Q: What does DFT (PBEsol) give for Ta3Pd (Cmcm, #63)?
A: The volume is 16.8 Å³/atom.

Q: What does r2SCAN meta-GGA give for Au5Zn4 (Immm, #71)?
A: The permittivity at 633 nm (ε1) is -18 and the permittivity at 633 nm (ε2) is 9.7.

Task: estimate the r2SCAN+rVV10 result for Y8GaGe3Se4 (R-3m).
Answer: interband ε2 (3 eV) 7.8 and interband ε2 (5 eV) 7.1

Q: What does HSE06 + spin-orbit coupling give for holes in Na3MoO3F3 (R3) (remark: The holes are so heavy that they may hop rather than move in bands, which the calculation assumes)?
A: The Seebeck coefficient at 900 K (doping 1e+18 per cm³) is 872 μV/K, the Seebeck coefficient at 900 K (doping 1e+19 per cm³) is 674 μV/K, the Seebeck coefficient at 900 K (doping 1e+20 per cm³) is 475 μV/K and the Seebeck coefficient at 900 K (doping 1e+21 per cm³) is 276 μV/K.

Task: estimate the OFR2 result for Fe5PbAl4 (P4/mmm, #123).
Answer: density of states within about 0.2 eV of the Fermi level 0.939 states/eV per atom, spin polarisation near the Fermi level -69.50 % and largest spin moment on one atom 2.412 μB

Q: What does HSE06 + spin-orbit coupling give for free carriers (electrons) in Y4Al4O11 (Pm, #6)?
A: The highest power factor over relaxation time (300 K) is 7.0 ×10¹⁰ W/(m K² s), the highest power factor over relaxation time (600 K) is 14 ×10¹⁰ W/(m K² s) and the highest power factor over relaxation time (900 K) is 19 ×10¹⁰ W/(m K² s).

Q: What does r2SCAN+U give for NiAl2TiO6 (R3)?
A: The formation energy is -2.91 eV/atom.

Q: What does DFT (PBEsol) give for La2Au4ZnGaIn2 (C222, #21)?
A: The density is 10.81 g/cm³, the mean distance to the nearest neighbour is 2.823 Å, the lattice constant a is 5.976 Å, the lattice constant b is 12.35 Å, the lattice constant c is 5.952 Å and the mean distance from the La site to its 16 nearest neighbours is 3.506 Å.

Q: What does r2SCAN meta-GGA give for Ag2In2SiS6 (Cc, #9) (remark: signs depend on the cell's orientation)?
A: The second-harmonic coefficient (d11) is 7.17 pm/V, the second-harmonic coefficient (d32) is 7.00 pm/V, the second-harmonic coefficient (d31) is 4.72 pm/V, the second-harmonic coefficient (d13) is -4.46 pm/V, the second-harmonic coefficient (d33) is -4.35 pm/V and the second-harmonic coefficient (d12) is 0.83 pm/V.

Q: What does DFT-LDA give for Mg2ScZn6 (P6/mmm, #191)?
A: The volume is 15.8 Å³/atom.

Task: estimate the r2SCAN meta-GGA result for MgAl6O10 (Cm).
Answer: formation energy -3.24 eV/atom

Q: What does HSE06 hybrid DFT give for the aluminum interstitial (Al_i) in bixbyite dysprosium(III) oxide (remark: 4f levels left out)?
A: The transition level above valence band (+3/+2) is 4.22 eV, the transition level below conduction band (+3/+2) is 1.26 eV, the transition level above valence band (+2/+1) is 4.69 eV, the transition level below conduction band (+2/+1) is 0.79 eV, the transition level above valence band (+1/0) is 4.75 eV and the transition level below conduction band (+1/0) is 0.73 eV.

Task: estimate the HSE06 + spin-orbit coupling result for holes in BaMg5Si3 (Cmcm).
Answer: highest power factor over relaxation time (300 K) 9.3 ×10¹⁰ W/(m K² s), highest power factor over relaxation time (600 K) 25 ×10¹⁰ W/(m K² s) and highest power factor over relaxation time (900 K) 42 ×10¹⁰ W/(m K² s)

Q: What does DFT (PBEsol) give for CdCuOS (P4/nmm) (+1.5% biaxial strain in the (100) plane)?
A: The density of states within about 0.2 eV of the Fermi level is 0.307 states/eV per atom, the energy relative to the unstrained cell is 2.413 meV/atom and the mean in-plane stress, positive in tension is 1.650 GPa.

Task: estimate the r2SCAN meta-GGA result for Ca2LaZn2 (P4/mbm, #127).
Answer: width of hyperbolic range 0.00 eV and mean interband ε2 from 800 to 2500 nm 31

Q: What does r2SCAN+U give for InCrSbO6 (P4_2nm, #102)?
A: The Curie temperature is 20 K, the mean field temperature is 26 K, the Curie Weiss temperature is 26 K, the magnon bandwidth is 14 meV, the spin wave stiffness is 26 meV Å² and the exchange stiffness is 0.21 pJ/m.

Task: estimate the r2SCAN meta-GGA result for Ca3Ir2Ge3 (Cmcm, #63).
Answer: states at the Fermi level per eV per atom of its element (Ca 3d) 0.31, states at the Fermi level per eV per atom of its element (Ir 5d) 0.59, states at the Fermi level per eV per atom of its element (Ge 4s) 0.031 and states at the Fermi level per eV per atom of its element (Ge 4p) 0.52

Task: estimate the r2SCAN meta-GGA result for NbMn4Al (F-43m, #216).
Answer: electrons per atom (filled shells, Nb 4d) 4.4, band centre from the Fermi level (filled shells, Nb 4d) -2.40 eV, electrons per atom (filled shells, Mn 3d) 5.9, band centre from the Fermi level (filled shells, Mn 3d) -2.37 eV, electrons per atom (filled shells, Al 3p) 2.6 and band centre from the Fermi level (filled shells, Al 3p) -3.50 eV

Task: estimate the r2SCAN meta-GGA result for a neutral Mn vacancy in TiMn2Pt (P4/mmm) (Mn-rich).
Answer: unrelaxed formation energy 2.08 eV and change of net moment -3.2 μB

Task: estimate the r2SCAN+rVV10 result for SrBi (P-62m, #189) (no spin).
Answer: formation energy -1.01 eV/atom

Q: What does r2SCAN meta-GGA give for TiGeO4 (P2_1/c, #14)?
A: The nearest neighbours (Ge–O) is 1.87 Å and the nearest neighbours (Ti–O) is 1.94 Å.

Q: What does r2SCAN + spin-orbit coupling give for free carriers (electrons) in Bi2In2Se5 (P-3m1, #164) (remark: The undoped crystal's own electrons and holes change the coefficient by 10 μV/K or more up to 10²¹ per cm³ at 300 K, up to 10²¹ at 600 K and up to 10²¹ at 900 K, and the second set's often at heavier doping and lower temperature too. Those values, of which some even have their sign reversed, hang on the overlap, and on giving electrons and holes the same relaxation time. r2SCAN can close a real gap. HSE06 gives these bands no gap)?
A: The highest power factor over relaxation time (900 K) is 10 ×10¹⁰ W/(m K² s).

Task: estimate the r2SCAN meta-GGA result for a (010) slab of rubidium diuranate (Rb2U2O7) (P2_1/c, #14) (terminated by 2 O over RbUO).
Answer: surface energy 0.50 J/m2

Task: estimate the r2SCAN meta-GGA result for La2NiAuC (P4/mmm, #123).
Answer: resistivity times mean free path along worst axis 16.0 ×10⁻¹⁶ Ω m²

Task: estimate the PBE0 result for Ba2Sc2O5 (Ima2).
Answer: calculated band gap 5.03 eV

Task: estimate the r2SCAN + spin-orbit coupling result for TaVMn2Fe2Ge2 (P-4m2).
Answer: orbital moments (spins along a, Fe) 0.080 μB

Q: What does r2SCAN meta-GGA give for Na2HfWO6 (R-3, #148)?
A: The quadrupole coupling size (Hf) is 238 MHz, the highest NQR line (Hf) is 51.0 MHz, the field gradient Vzz (W) is 1.25 ×10²¹ V/m², the field gradient's asymmetry (W) is 0.00, the field gradient Vzz (O) is 1.74 ×10²¹ V/m² and the field gradient's asymmetry (O) is 0.34.

Task: estimate the HSE06 hybrid DFT result for Cd2SnP2Se (I-4m2, #119).
Answer: calculated least direct gap 0.82 eV

Task: estimate the r2SCAN+rVV10 result for the (110) surface of CdZnTe2 (I-42d).
Answer: surface ionization energy 5.48 eV

Q: What does SevenNet-l3i5 (machine-learned potential) give for KAg2PSe4 (I-42m, #121)?
A: The lowest optical phonon at the zone centre (negative if imaginary) is 18.65 cm⁻¹.

Q: What does r2SCAN+rVV10 shifted to the HSE06 gap give for C9H6Cl4N4O2 (P-1, #2)?
A: The refractive index at 589 nm (at 10° from b) is 1.44, the refractive index at 589 nm (nearly perpendicular to the ab plane) is 1.83 and the refractive index at 589 nm (at 13° from a) is 2.05.

Q: What does r2SCAN meta-GGA give for NaLi4TaO5 (C2/m, #12)?
A: The r2SCAN gap without the coupling is 4.29 eV.